| crystal | space group | system | functional | result | measured |
|---|---|---|---|---|---|
| rhombohedral RbO₃I | R3m, rhombohedral | - | PBEsol | mean linear thermal expansion coefficient at 300 K 39.27 10⁻⁶/K; mean Grüneisen parameter at 300 K 1.658; heat capacity at constant pressure at 300 K 110.20 J/(mol K); entropy at 298.15 K 157.35 J/(mol K) | - |
| tetragonal zirconium oxide sulfide (ZrOS) | - | temperature: 300 | self-consistent phonons (a learned potential corrected by PBEsol, on DFT's structure as the potential relaxed it when warm) | vibrational entropy at 300 K by SCPH in a potential corrected to PBEsol 59.1 J/(mol K); temperature from which it is stable by SCPH in a potential corrected to PBEsol 0.0 K | - |
| cubic CuTe (cupric telluride) | F4̄3m, cubic | - | r2SCAN+rVV10, harmonic, at constant volume | harmonic heat capacity at 298 K by r2SCAN 48.0 J/(mol K) | CuTe (Pmmn): heat capacity 13.013 cal/(mol K) (298 K) |
| half-Heusler ScNiBi | F4̄3m, cubic | - | PBEsol | mean linear thermal expansion coefficient at 300 K 10.89 10⁻⁶/K; mean Grüneisen parameter at 300 K 1.650; heat capacity at constant pressure at 300 K 71.85 J/(mol K); entropy at 298.15 K 101.01 J/(mol K) | - |
| hexagonal ZrMoC₂ | P6̄m2, hexagonal | - | PET-OMAD-S (machine-learned potential) | entropy at 298.15 K 65.28 J/(mol K) | - |
| Ga4SbN3 | P-43m | - | PET-OMAD-S (machine-learned potential) | mean linear thermal expansion coefficient at 300 K 7.042 10⁻⁶/K; mean Grüneisen parameter at 300 K 1.062; heat capacity at constant pressure at 300 K 169.04 J/(mol K); entropy at 298.15 K 197.52 J/(mol K) | - |
| ω-titanium (Ti) | - | at 6 GPa | PBEsol | entropy at 298.15 K 28.77 J/(mol K) | Ti (α, P63/mmc) at ambient pressure: standard entropy 30.63 J/(mol K) (298 K) |
| rhombohedral AlBP₂ | R3m, rhombohedral | - | PBEsol | lowest optical phonon at the zone centre (negative if imaginary) 128.8 cm⁻¹; mean linear thermal expansion coefficient at 300 K 4.006 10⁻⁶/K; thermal expansion coefficient across the c axis at 300 K 5.112 10⁻⁶/K; thermal expansion coefficient along the c axis at 300 K 1.795 10⁻⁶/K; mean Grüneisen parameter at 300 K 0.654; heat capacity at constant pressure at 300 K 74.76 J/(mol K) | - |
| RuOsSi2 | Fm-3m | element: Ru | PBEsol, harmonic | ratio of the lowest phonon gap's upper edge to its lower (1 if there is no gap) by PBEsol 1.11; zero-point energy by PBEsol 45.2 meV per atom; vibrational entropy at 298 K by PBEsol 98.4 J/(mol K); mean frequency of Ru's vibrations by PBEsol 201 cm⁻¹; mean force constant of Ru by PBEsol 257 N/m; root-mean-square displacement of Ru along one axis at 0 K by PBEsol 0.0304 Å | - |
| orthorhombic NaLi₂Cl₃ | Cmc2₁, orthorhombic | - | r2SCAN, harmonic | ratio of the lowest phonon gap's upper edge to its lower (1 if there is no gap) by r2SCAN 1.07; zero-point energy by r2SCAN 37.5 meV per atom; vibrational entropy at 298 K by r2SCAN 193.8 J/(mol K); harmonic heat capacity at 298 K by r2SCAN 135.6 J/(mol K) | - |
| SrCaSi | Pnma | element: Sr | a learned potential, harmonic, on a structure that the potential relaxed and DFT didn't | ratio of the lowest phonon gap's upper edge to its lower (1 if there is no gap) by a learned potential 1; zero-point energy by a learned potential 28.3 meV per atom; vibrational entropy at 298 K by a learned potential 107.1 J/(mol K); mean frequency of Sr's vibrations by a learned potential 103 cm⁻¹; root-mean-square displacement of Sr along one axis at 298 K by a learned potential 0.112 Å | - |
| CaPr2Cu4P4 | P-3m1 | - | PBEsol, quasi-harmonic to first order, at constant pressure, with the electrons' part, if any | heat capacity at constant pressure at 300 K by PBEsol 258 J/(mol K) | - |
| Ta3AsTe3 | P63/m | element: Te | r2SCAN, harmonic | ratio of the lowest phonon gap's upper edge to its lower (1 if there is no gap) by r2SCAN 1.06; zero-point energy by r2SCAN 26.0 meV per atom; vibrational entropy at 298 K by r2SCAN 262.5 J/(mol K); mean frequency of Te's vibrations by r2SCAN 133 cm⁻¹; mean force constant of Te by r2SCAN 148 N/m; root-mean-square displacement of Te along one axis at 0 K by r2SCAN 0.0342 Å | - |
| tetragonal NbAl | I4₁/amd, tetragonal | - | PBEsol | lowest optical phonon at the zone centre (negative if imaginary) 167.3 cm⁻¹; mean linear thermal expansion coefficient at 300 K 8.014 10⁻⁶/K; thermal expansion coefficient across the c axis at 300 K 8.639 10⁻⁶/K; thermal expansion coefficient along the c axis at 300 K 6.764 10⁻⁶/K; mean Grüneisen parameter at 300 K 1.589; heat capacity at constant pressure at 300 K 46.34 J/(mol K) | - |
| orthorhombic La₂IO₆Cl | P2₁2₁2, orthorhombic | element: I | r2SCAN, harmonic | ratio of the lowest phonon gap's upper edge to its lower (1 if there is no gap) by r2SCAN 1.13; zero-point energy by r2SCAN 60.0 meV per atom; vibrational entropy at 298 K by r2SCAN 237 J/(mol K); mean frequency of I's vibrations by r2SCAN 278 cm⁻¹; mean force constant of I by r2SCAN 876 N/m; root-mean-square displacement of I along one axis at 0 K by r2SCAN 0.0294 Å | - |
| cubic CaCd₃O₄ | Pm3̄m, cubic | - | PET-OMAD-S (machine-learned potential) | mean linear thermal expansion coefficient at 300 K 12.34 10⁻⁶/K; mean Grüneisen parameter at 300 K 1.715; heat capacity at constant pressure at 300 K 179.84 J/(mol K); entropy at 298.15 K 214.56 J/(mol K) | - |